* Li5PuSe4 (lithium plutonium selenide) (Immm): r2SCAN conduction-band effective mass along b 3.9 m₀, electron effective mass along the a axis 10 m₀
* K2SrCu2Cl6 (C2/m): r2SCAN+rVV10 conduction-band effective mass along b 0.46 m₀, effective mass of conduction electrons along a direction inclined 9° to the reciprocal lattice vector a* 0.47 m₀, effective electron mass at 9° to the c direction 0.58 m₀
* Tl2In2SnCl6 (thallium indium tin chloride) (C2/m): r2SCAN+rVV10 electron m* at 17° relative to the a axis 0.38 m₀, conduction-band effective mass along b 0.50 m₀, m_e* (17° from c*) 0.55 m₀
* LiMg2ScS4 (lithium magnesium scandium sulfide) (P2/m): r2SCAN conduction-band effective mass along b 0.41 m₀, [101]-direction electron mass 0.54 m₀, [10−1]-direction electron mass 8.5 m₀
* AgV2AsO8 (P-3m1): r2SCAN conduction-band effective mass parallel to the ab plane 1.3 m₀
* Bi4HgS7 (Cm): r2SCAN+rVV10 conduction-band effective mass along b 0.16 m₀, electron m* at 4° relative to the a axis 0.25 m₀, m_e* (4° from c*) 3.2 m₀
* BiTaF8 (bismuth tantalum fluoride) (P2_1/m): r2SCAN+rVV10 effective mass m_n* for electrons 2° away from [101] 4.5 m₀, conduction-band effective mass along b 15 m₀, effective mass m_n* for electrons 9° away from [10−1] 22 m₀
* Pb2Mn3(HPO4)2(PO4)2 (P2_1/c): r2SCAN+U m_e* (10° from c*) 1.4 m₀, conduction-band effective mass along b 2.0 m₀, electron m* at 10° relative to the a axis 3.1 m₀